DFT results

- Ir1 Sn2 (space group Fm-3m): r2SCAN0 unit cell volume 251.0 Å³, number of atoms in the cell 12
- In8Sn2O15 (space group C2/c): HSE unit cell volume (Z = 4) 1294 Å³, volume per atom 12.94 Å³
- zinc blende indium(III) nitride: PET-MAD-S 1.6+D3(BJ) (machine-learned potential) cell volume 123.6 Å³, number of formula units Z 4
- BaPdAgZn (space group R3m): r2SCAN-L unit cell volume (hexagonal axes) 301.4 Å³, number of atoms in the cell 12, volume per atom 25.12 Å³
- Hg7 Mg8 S32 Sn1 Zn16 (space group P-42m): r2SCANh cell volume 1404 Å³, number of atoms in the cell 64, volume per atom 21.93 Å³
- Ba4 Hf3 Mg1 O11 (space group Pmmm): r²SCAN unit cell volume 286.1 Å³, number of atoms in the cell 19
- Ag1 Au1 In4 (space group P4/mmm): BEEF-vdW volume of the conventional unit cell (6 atoms) 159.0 Å³
- As1 Bi6 Sb1 (space group R3m): GGA-PBEsol unit-cell volume (hexagonal axes) 782.9 Å³, number of atoms in the cell 24
- Ga3 Ir4 Zn1 (space group R-3m): PET-OMat-S (machine-learned potential) unit cell volume (hexagonal axes) 339.6 Å³, number of atoms in the cell 24, volume per atom 14.15 Å³
- rock salt zirconium mononitride (space group Fm-3m): PW91 cell volume (8 atoms) 97.24 Å³
- Bi5 Ni1 Rh4 (space group P-6m2): r2SCAN+rVV10 unit cell volume 407.8 Å³, number of formula units Z 2, volume per atom 20.39 Å³
- La1 Pt4 Sr1 (space group F-43m): r²SCAN unit-cell volume (Z = 4) 477.6 Å³
- Mg2PtPb (space group P63/mmc): GGA-PBEsol unit-cell volume (Z = 2) 163.0 Å³
- Tc2 Zn1 Zr3 (space group P-3m1): r²SCAN unit-cell volume (Z = 1) 107.2 Å³
- K5Fe2VO6 (space group I-42d): PBE+U unit-cell volume 1069 Å³, number of formula units Z 4
- normal spinel iron orthotitanate: LDA volume of the conventional unit cell (56 atoms) 573.3 Å³
- Mo6 Nb1 Ta1 (space group Amm2): GGA-PBEsol volume of the conventional unit cell (16 atoms) 252.9 Å³, volume per atom 15.81 Å³
- cotunnite-type SnCl2 (space group Pnma): r2SCAN+rVV10 unit cell volume 314.4 Å³, number of atoms in the cell 12
- Ga2SiTe (space group I-42d): HSE unit cell volume 415.8 Å³, number of atoms in the cell 16
- B6 Ca1 Cr1 V1 (space group Imm2): HSE cell volume 166.7 Å³, number of atoms in the cell 18
- Nb2 Pd2 Zn1 (space group I4/mmm): GGA-PBE volume of the conventional unit cell 159.9 Å³, number of formula units Z 2
- Ba3Fe3TaSi2O14 (space group P321): r²SCAN volume of the unit cell (23 atoms) 334.2 Å³, volume per atom 14.53 Å³
- CmIrH₆ (space group R-3m): r²SCAN unit cell volume (hexagonal axes, 24 atoms) 210.5 Å³
- Nb8TeS3 (space group I4mm): r2SCAN+rVV10+SOC unit-cell volume 453.7 Å³, number of formula units Z 2